Simulation summary

## VRu5Ir2 [Amm2, #38]
DFT (r2SCAN) results
average energy of a set of vacancies: 2.81 eV

## Na2InAlS4 [I-4]
r2SCAN+rVV10 shifted to the HSE06 gap results
direct optical absorption onset E_onset at 1 μm⁻¹: 3.86 eV
calculated absorption onset energy minus bandgap: 0.09 eV
direct optical absorption onset E_onset at 10 μm⁻¹: 4.60 eV
α_dir(589 nm): 0.00 per μm
maximum theoretical PV efficiency for a 0.5-micrometer-thick absorber (direct absorption only): 0.2 %

## CsGeSe3 [P-1, #2]
DFT (r2SCAN) results
enthalpy of formation: -0.74 eV atom⁻¹

## MgZn2O3 [R3m, #160]
DFT (r2SCAN) results
shear modulus μ: 45 GPa
E: 122 GPa

## Sc6RhTe2 [P-62m, #189]
DFT (r2SCAN) results
V_zz(Rh): 13.1 ×10²¹ V/m²
asymmetry parameter of the electric field gradient at Rh: 0.00
V_zz(Te): -8.89 ×10²¹ V/m²
asymmetry parameter of the electric field gradient at Te: 0.00

## NbRu2Pt [P4/mmm, #123]
PET-OMat-S (machine-learned potential) results
lowest optical phonon frequency at Γ (imaginary shown as negative): 121.8 cm^-1

## Sc4Au6LiCu [I4mm, #107]
SevenNet-0 (machine-learned potential) results
compression modulus: 105 GPa

## Fe4Al3 [I4/mmm], +4.5% uniaxial strain along [001]
MEAM (force field) results
ΔE vs. the undeformed cell: 7.900 meV/atom
uniaxial stress σ (positive in tension): 4.479 GPa

## Y3Pt2Zn4 [C2/m, #12]
DFT (r2SCAN) results
cell volume per atom: 19.7 Å^3/atom

## BaZn2(PO4)2 [P2_1/c, #14], N_O, Wyck. 4e, frac. coords 0.23 0.08 0.8, defect's lowest-energy growth limit
r2SCAN with HSE06 band edges results
midgap formation energy: 2.30 eV

## Fe2TiO4 [C2/c]
r2SCAN+U results
elastic stiffness C44: 59.7 GPa
elastic stiffness C55: 85.9 GPa
elastic stiffness C66: 77.9 GPa
elastic stiffness C15: 24.5 GPa
elastic stiffness C25: -10.6 GPa
elastic stiffness C35: 23.2 GPa

## Ba8AgN2 [C2/m], (110) surface, ending in Ba over Ba and N
r2SCAN+rVV10 results
direction-averaged surface stress (tensile positive): 0.0 N/m

## Hf4CoC2 [Cmcm, #63]
DFT (r2SCAN) results
enthalpy of formation: -0.70 eV atom⁻¹

## InGa2Al [Pmmm, #47]
DFT (r2SCAN) results
cell volume per atom: 19.7 Å^3/atom

## Cu5Sn2S7 [C2, #5], V_Cu[0], Wyckoff 4c, x = 0.15, y = 0.99, z = 0.43, copper-rich
DFT (r2SCAN) results
energy of formation: 0.99 eV

## Rb2Ag2TiSe4 [C222, #21]
hybrid DFT (HSE06) results
calculated minimum direct band gap: 2.45 eV
calculated E_g (with SOC): 2.10 eV

## Ta5Mo3 [P4/mmm, #123], V_Ta[0] (site 3 of 3), periodic cell with 32 atoms
rMS-RPBEl results
density of states N(E) averaged over approximately E_F ± 0.4 eV: 0.948 states/eV per atom

## half-Heusler ZrPdSn
DFT (r2SCAN) results
remark: signs depend on the cell's orientation
r41 Pockels coefficient: 1.11 pm/V

## Ta4Mo3 [R-3m], on the lattice of V4Mo3
r2SCAN+D3(BJ)+SOC results
density of states N(E) averaged over approximately E_F ± 0.2 eV: 0.453 states/eV per atom

## C5H6O6U [P21/c]
r2SCAN+rVV10 results
hole effective mass along the b axis: 9.6 m0
effective mass of holes in a direction inclined at 11° to [101]: 28 m0

## Sb4S3 [R-3m, #166], (0001)-plane biaxial strain: +1%
BEEF-vdW results
calculated E_gap: 0.00 eV

## Sc2MnCo3 [P6_3/mmc, #194]
DFT (r2SCAN) results
compression modulus: 121 GPa

## KO2Cl [Cmcm], P substituting for O, 6.25% P
DFT (r2SCAN) results
a-axis length: 6.214 Å
cell length b: 6.587 Å
lattice constant c: 7.429 Å
average distance from the dopant site to its nearest neighbor: 1.990 Å
lattice volume change on a per-atom basis: 6.485 %

## 1L-SnS/1L-SnS2
r2SCAN+rVV10 with HSE06 band edges results
remark: unreliable, as it has next to no gap
conduction band offset ΔE_c (positive if lower in SnS2): 1.686 eV

## MgAuGa (11-21) [P-62m, #189], half a plane of Au termination above Ga
DFT (r2SCAN) results
WF: 4.06 eV

## Cs5InCl6 [C2/m, #12]
r2SCAN+rVV10 results
calculated E_gap: 4.26 eV

## Pa2Co6C [Fm-3m, #225]
hybrid DFT (HSE06) results
calculated E_gap: 0.00 eV

## CaPtZn4 [F-43m]
DFT (r2SCAN) results
average Bader volume of Ca: 11.9 Å^3
average Bader volume of Pt: 24.8 Å^3
average Bader volume of Zn: 14.1 Å^3

## Ca2Tl3Al [Cm, #8]
MACE-MPA-0 (machine-learned potential) results
lowest optical phonon frequency at Γ (imaginary shown as negative): 28.95 cm^-1

## La3AuN3 [P4/mmm, #123], +2.25% axial strain in the [100] direction
PET-OMAD-S (machine-learned potential) results
ΔE vs. the undeformed cell: 3.287 meV/atom
uniaxial stress σ (positive in tension): 2.240 GPa

## Ga0.625In0.375N/Ga0.8125In0.1875N on Ga0.625In0.375N(0001)
HSE06 with spin–orbit coupling results
conduction band offset ΔE_c (positive if lower in Ga0.625In0.375N): 0.313 eV
calculated E_g(Ga0.625In0.375N): 1.87 eV
calculated E_g(Ga0.8125In0.1875N): 2.29 eV

## chromium germanium carbide MAX phase
optB88-vdW results
remark: in its own antiferromagnetic order
total magnetic moment per atom: 0.00 μB per atom